Computed values

[r2SCAN meta-GGA] IrMo2Rh5 [No. 38]: g(E_F) = 0.78 per eV per atom
[r2SCAN meta-GGA] Co3Fe3Ga2 [No. 47]: g(E_F) = 0.36 per eV per atom
[r2SCAN meta-GGA] Fe4La3Si4 [No. 217]: g(E_F) = 0.93 per eV per atom
[r2SCAN meta-GGA] F12Rb2SrZn3 [No. 166]: g(E_F) = 0.23 per eV per atom
[r2SCAN+rVV10] La4PPtS2 [No. 10]: g(E_F) = 0.66 per eV per atom
[r2SCAN meta-GGA] Ca3Ge7Ru2 [No. 65]: g(E_F) = 0.40 per eV per atom
[r2SCAN meta-GGA] Ba2LaRh4Sb3 [No. 115]: g(E_F) = 0.56 per eV per atom
[r2SCAN meta-GGA] B19 TiPd [Pmma]: g(E_F) = 0.92 per eV per atom
[r2SCAN meta-GGA] Nb2Ru5Ge [Pbam]: g(E_F) = 0.65 per eV per atom
[r2SCAN+rVV10] Sb2Y6Zn [No. 189]: g(E_F) = 0.38 per eV per atom
[r2SCAN meta-GGA] Au3MnPd4 [No. 139]: g(E_F) = 0.37 per eV per atom
[r2SCAN meta-GGA] Pd3Pt4W2 [No. 12]: g(E_F) = 0.40 per eV per atom
[r2SCAN meta-GGA] BaCuPt2Zn4 [No. 166]: g(E_F) = 0.53 per eV per atom
[r2SCAN+rVV10] AgBaMgSb2 [No. 119]: g(E_F) = 0.38 per eV per atom
[r2SCAN meta-GGA] NbMn4Ir [F-43m]: g(E_F) = 0.57 per eV per atom
[r2SCAN meta-GGA] Ag2Pt3Se8 [C2/m]: g(E_F) = 0.44 per eV per atom